Task: estimate the DFT (r2SCAN) result for Pt3Co in I4/mmm, tetragonal (remark: metallic, and in good metals electrons carry most of the heat).
Answer: bulk-to-shear modulus ratio 2.62, vl 4.45 km/s, S-wave velocity VS 2.24 km/s, average sound speed v_avg 2.51 km/s, T_Debye 307 K and lower limit of lattice thermal conductivity 0.84 W/mK

Q: What does DFT (r2SCAN) give for GaZnCuMn in Pmmm, orthorhombic?
A: The reflectance (λ = 450 nm) is 55 %, the reflectance (λ = 550 nm) is 59 %, the reflectance (λ = 633 nm) is 61 % and the reflectance (λ = 650 nm) is 61 %.

Q: What does r2SCAN+rVV10 give for a-Sn23.9Al6.3In4.9O64.8 (remark: a learned potential made the glass)?
A: The density is 6.194 g cm⁻³, the elastic modulus is 133.427 GPa, the cation coordination number (mean) is 5.684, the mean bond length ⟨d⟩ is 2.047 Å and the formation energy is -1.976 eV per atom.

Q: What does r2SCAN0 give for HgZn4SeTe4 in P1, triclinic ((001) biaxial strain, ε∥ = +2.4%, ε⊥ = 0)?
A: The calculated E_gap is 2.2 eV.